Computed values

## Cd₄GeSe₆ in No. 9
r2SCAN+rVV10 results
C46: -1.2 GPa

## Ca-La-Y-Ag compound CaLaYAg in No. 99
r2SCAN meta-GGA results
C11: 59.9 GPa
C12: 16.2 GPa
C13: 23.7 GPa
C33: 44.9 GPa
C44: 22.0 GPa
C66: 15.6 GPa

## Ba2PtBi2 in C2/m
r2SCAN+rVV10 results
C44: 22.7 GPa
C55: 12.9 GPa
C66: 18.3 GPa
C15: -2.3 GPa
C25: 0.8 GPa
C35: 2.4 GPa

## La-Y-Ag-Zn compound LaYAgZn in No. 99
r2SCAN meta-GGA results
C11: 85.2 GPa
C12: 43.3 GPa
C13: 48.9 GPa
C33: 84.0 GPa
C44: 29.5 GPa
C66: 39.1 GPa

## Zr-Pd-In compound Zr₂PdIn in No. 123
r2SCAN meta-GGA results
C11: 148 GPa
C12: 88.9 GPa
C13: 102 GPa
C33: 171 GPa
C44: 65.6 GPa
C66: 41.5 GPa

## rhodium titanium fluoride (RhTiF₆) in No. 2
r2SCAN+U results
C45: -1.0 GPa
C46: 10.4 GPa
C56: 22.3 GPa

## V-Cr-Pt compound VCrPt₆ in No. 123
r2SCAN meta-GGA results
C11: 360 GPa
C12: 194 GPa
C13: 190 GPa
C33: 359 GPa
C44: 124 GPa
C66: 135 GPa

## ZnGe(PO4)2 in C2/m
r2SCAN meta-GGA results
C46: 16.2 GPa